Computed values

When W3MoS8 [P-6m2] is calculated with r²SCAN+rVV10, the band gap pressure coefficient is -32.0 meV/GPa, the calculated ∂E_g/∂(ln V) is 1.32 eV, the calculated rate of change of the minimum vertical gap with the natural logarithm of volume is -0.82 eV and the B is 41.1 GPa.
We ran GAM on NbVB8 [C2/m] and found that its density of states within about 0.4 eV of the Fermi energy is 0.268 states/eV per atom and its highest Γ-point phonon frequency of the simulation cell is 974.7 cm-1.
We ran r²SCAN+rVV10 on Th6Si2PTe3 [C2/m] and found that its real part ε_1 of the complex permittivity for 633 nm light is 3.3 and its ε″(633 nm) is 6.0.
We ran SevenNet-0 (machine-learned potential) on Ca2Si3O8 [C2/m] and found that its lowest optical phonon frequency at Γ (imaginary shown as negative) is 136.7 cm-1.
When a missing Sn atom in Ag2HgSnTe3S [Cm] is calculated with r²SCAN+rVV10 with HSE06 band edges, the unpaired electron number in the q = +2 state is 0.00, the unpaired electron number in the q = +1 state is 1, the unpaired electron number in the q = 0 state is 0.00 and the unpaired electron number in the q = -2 state is 0.00.
When BaTiGeO5 [C2/c] is calculated with r²SCAN shifted to the HSE06 gap, the optical absorption edge at 1 μm⁻¹ (direct transitions only) is 4.39 eV, the calculated optical absorption onset relative to E_g is 0.13 eV, the optical absorption edge at 10 μm⁻¹ (direct transitions only) is 4.59 eV, the α_direct at λ = 589 nm is 0.00 per μm and the theoretical maximum power conversion efficiency of a 0.5 μm thick solar cell from direct absorption is 0.0 %.
When Gd2W4O15 [P21/c] is calculated with DFT-HSE06, the calculated E_g (direct) is 5.51 eV and the calculated band gap including spin-orbit coupling is 5.40 eV.
We ran DFT-r2SCAN on SrNbF6 [C2] and found that its band gap pressure coefficient is 61.4 meV/GPa, its calculated ∂E_g/∂(ln V) is -0.68 eV, its calculated rate of change of the minimum vertical gap with the natural logarithm of volume is -0.74 eV, its logarithmic volume derivative of the magnetic moment is 0.06 and its B is 11.1 GPa.